Simulation summary

HSE06 gives Ba2UNiO6 in Fm-3m a unit cell volume of 578.1 Å³ and a number of formula units Z of 4.
PET-OMat-S (machine-learned potential) predicts that LaN in P6_3/mmc, hexagonal has a cell volume (4 atoms) of 85.85 Å³ and a volume per atom of 21.46 Å³.
r²SCAN predicts that Fe6CoGe in R3m, rhombohedral has a unit cell volume (hexagonal axes) of 281.5 Å³ and a number of atoms in the cell of 24.
PET-OMat-S (machine-learned potential) gives Co5Pd in P-3m1, trigonal a cell volume V of 70.58 Å³ and a number of formula units Z of 1.
LDA predicts that LaAu5 in P6/mmm, hexagonal has a unit cell volume (Z = 1) of 119.6 Å³.
PET-OMAD-S (machine-learned potential) predicts that In3Al3N5P in P3m1, trigonal has a cell volume (Z = 1) of 168.4 Å³ and a volume per atom of 14.03 Å³.
r²SCAN predicts that perovskite EuMnO3 has a unit cell volume of 224.2 Å³, a number of atoms in the cell of 20 and a volume per atom of 11.21 Å³.
revPBE gives Na2Cd3Te4 in P-43m, cubic a unit cell volume (Z = 1) of 330.6 Å³.
r²SCAN+rVV10 gives Pd5ZnSe in P4/mmm, tetragonal a cell volume of 108.0 Å³, a number of formula units Z of 1 and a volume per atom of 15.42 Å³.
optB88-vdW predicts that RbCuZrSe3 in Cmcm, orthorhombic has a unit cell volume (24 atoms) of 608.4 Å³ and a volume per atom of 25.35 Å³.
GGA-PBE gives Ta2AsP in P-6m2, hexagonal a unit cell volume of 67.10 Å³, a number of formula units Z of 1 and a volume per atom of 16.77 Å³.
r²SCAN+rVV10 gives U2NiSb4 in P-4m2, tetragonal a unit-cell volume of 172.8 Å³, a number of formula units Z of 1 and a volume per atom of 24.68 Å³.
SevenNet-l3i5 (machine-learned potential) predicts that Hf8CN in Fm-3m, cubic has a unit-cell volume of 744.6 Å³ and a number of atoms in the cell of 40.
HSE06 gives Hf3Co2Ge3 in Cmcm, orthorhombic a unit cell volume (32 atoms) of 506.1 Å³.
r²SCAN gives Si7P6S2 in P2/m, monoclinic a unit cell volume of 757.8 Å³ and a number of atoms in the cell of 30.
PBE0 predicts that Ag7PbP3S12 in P2_1/c, monoclinic (remark: it relaxed far from the starting structure) has a unit cell volume (92 atoms) of 2087 Å³ and a volume per atom of 22.69 Å³.
GGA-PBEsol gives InBiSe4 in P2/c a conventional cell volume (Z = 2) of 354.4 Å³.
GGA-PBEsol gives PbSi2Ge3 in F222 a unit cell volume of 584.0 Å³ and a number of formula units Z of 4.
GGA-PBEsol predicts that Ti3PtSi4 in Pm, monoclinic has a unit cell volume of 115.8 Å³ and a number of formula units Z of 1.
GGA-PBE predicts that Ge2SiC in P-4m2, tetragonal has a unit cell volume of 67.69 Å³ and a number of atoms in the cell of 4.
optB88-vdW predicts that cotunnite-type CaH2 has a unit cell volume of 139.6 Å³ and a number of atoms in the cell of 12.
r²SCAN+SOC gives RePd2 in Cmcm a unit-cell volume of 175.3 Å³ and a number of formula units Z of 4.
GGA-PBEsol gives Y2InSe in R-3m a conventional cell volume (hexagonal axes) of 307.3 Å³ and a number of atoms in the cell of 12.
r²SCAN predicts that ZrRuP in Pnma has a conventional cell volume of 183.1 Å³, a number of formula units Z of 4 and a volume per atom of 15.26 Å³.